compound & symmetry & functional & result \\
\hline
H$_{3}$ILiN & Cmc2$_{1}$ & r2SCAN+rVV10 & effective mass of electrons along the crystallographic b axis 0.36 m_0; effective electron mass in the c direction 0.41 m_0; electron mass parallel to the a-axis 0.43 m_0 \\
NaGa(SO4)2 & C2/m & r2SCAN & effective mass of electrons along the crystallographic b axis 0.43 m_0; electron mass parallel to the a-axis 0.85 m_0; effective electron mass along c* 1.1 m_0 \\
Tl3Sm2ErSe6 & C2/m & r2SCAN+rVV10 & electron mass parallel to the a-axis 0.51 m_0; effective mass of electrons along the crystallographic b axis 0.59 m_0; effective electron mass along c* 5.2 m_0 \\
Be$_{3}$F$_{9}$RbZn & P-6c2 & r2SCAN & conduction-band effective mass parallel to the ab plane 0.64 m_0; effective electron mass in the c direction 0.61 m_0 \\
CsCuMnSe2 & Cmme & r2SCAN+rVV10 & effective mass of electrons along the crystallographic b axis 0.54 m_0; electron mass parallel to the a-axis 0.57 m_0; effective electron mass in the c direction 0.63 m_0 \\
Cl$_{6}$HSb & P-1 & r2SCAN+rVV10 & electron effective mass m$_{e}$* at 12° to [10−1] 2.2 m_0; electron effective mass m$_{e}$* at 13° to [1−11] 5.4 m_0; electron effective mass m$_{e}$* at 27° to [011] 7.0 m_0 \\
Rb3NbPoSe3 & R3m & r2SCAN+rVV10 & conduction-band effective mass parallel to the ab plane 1.7 m_0; effective electron mass in the c direction 0.98 m_0 \\
CdCs$_{2}$F$_{6}$Pd & I4/mmm & r2SCAN & conduction-band effective mass parallel to the ab plane 2.1 m_0; effective electron mass in the c direction 22 m_0 \\
Na$_{3}$PaS$_{4}$ & Cmmm & r2SCAN & effective electron mass in the c direction 3.9 m_0; electron mass parallel to the a-axis 11 m_0 \\
BaF$_{8}$Li$_{2}$Zr & I-4 & r2SCAN & conduction-band effective mass parallel to the ab plane 25 m_0 \\
ClF$_{6}$Rb$_{2}$W & P1 & r2SCAN+U & conduction-band effective mass at 5° to the b direction 16 m_0; effective mass of electrons at an angle of 8° to the crystallographic a axis 26 m_0 \\
C$_{6}$H$_{14}$F$_{4}$HfN$_{2}$O$_{2}$ & C2/c & r2SCAN+rVV10 & electron effective mass m$_{e}$* at 6° to [101] 28 m_0 \\
RbNaReH9 & Pnma & r2SCAN & effective mass of electrons along the crystallographic b axis 2.0 m_0; effective electron mass in the c direction 5.2 m_0; electron mass parallel to the a-axis 9.9 m_0 \\
F$_{7}$MoTl$_{4}$ & C2/m & r2SCAN+U & effective mass of electrons along the crystallographic b axis 0.61 m_0; effective electron mass at 18° to the c direction 1.2 m_0; m$_{e}$* at 18° from the (100) plane normal 2.3 m_0 \\
C$_{22}$H$_{46}$N$_{6}$S$_{2}$ & P-1 & r2SCAN+rVV10 & electron effective mass in a direction tilted 4 degrees from the perpendicular to the ab plane 5.5 m_0; effective electron mass at 19° to the b* axis 18 m_0; effective mass of electrons at an angle of 20° to the crystallographic a axis 21 m_0 \\
LaNpO2Cl2 & P4mm & r2SCAN & conduction-band effective mass parallel to the ab plane 4.0 m_0; effective electron mass in the c direction 19 m_0 \\